Crystal	Symmetry	System	Theory	Isomer shift against Ru metal (Ru) [mm/s]	Quadrupole coupling (Ru) [mm/s]	Field gradient Vzz (Ru) [×10²¹ V/m²]	Field gradient's asymmetry (Ru)
RuPu₃Ca₄N₈	R3̄m	Mössbauer signal from 99Ru nuclei	r²SCAN	-0.70	-0.61	-7.81	0.00